Simulation summary

Task: estimate the r²SCAN result for monoclinic Ru$_{5}$H (C2/m).
Answer: unit cell volume 569.3 Å³ and number of atoms in the cell 48

Task: estimate the GGA-PBEsol result for monoclinic In$_{3}$S$_{2}$ (C2/m).
Answer: unit cell volume (Z = 2) 238.0 Å³

Task: estimate the r²SCAN result for monoclinic BPN$_{2}$ (P2$_{1}$).
Answer: volume of the unit cell 75.36 Å³, number of atoms in the cell 8 and volume per atom 9.420 Å³

Task: estimate the MACE-MPA-0 (machine-learned potential) result for cubic Ni$_{2}$SnO$_{4}$ (Fd-3m).
Answer: unit cell volume 638.6 Å³ and number of formula units Z 8